Calculated properties

MgIn2SnAs4 (space group C2) was studied in DFT (PBEsol), where its relative energy E<sub>rel</sub> (reference: I-42m ordering) equals 4.703 meV atom⁻¹.